[r2SCAN+rVV10] NbTa5Mo6 (space group Immm): computed band-gap energy = 0.00 eV
[hybrid DFT (HSE06)] VFr2I5 (space group Fmm2, orthorhombic): computed band-gap energy = 1.98 eV
[hybrid DFT (HSE06)] InKCs2I4 (space group P2/m, monoclinic): computed band-gap energy = 3.51 eV
[CAM-B3LYP] GaAlNa4F10 (space group C2/m, monoclinic), [100]–[010] shear strain: +5.4%: computed band-gap energy = 11.31 eV